MgSe₂ (Pa3̄), using the MgTe₂ cell parameters by LAK (remark: doubtful) -> hole effective mass (harmonic mean over directions) 1.030 m_0